{"formula": "monoclinic ZrHf₂Se₄Te₂", "sg": "C2/m, no. 12", "xc": "r²SCAN+D3(BJ)", "unit-cell volume (18 atoms) [Å³]": 494.0}
{"formula": "monoclinic Sc₂Y₃BN₆", "sg": "P2/m, no. 10", "xc": "GGA-PBEsol", "cell volume V [Å³]": 148.4, "number of atoms in the cell": 12}
{"formula": "tetragonal SnBa₆SiO₁₀", "sg": "I-42m, no. 121", "xc": "GGA-PBEsol", "unit cell volume (36 atoms) [Å³]": 629.7}
{"formula": "orthorhombic BiCoSe", "sg": "Pmn2₁, no. 31", "xc": "HSEsol", "volume of the unit cell (6 atoms) [Å³]": 113.7}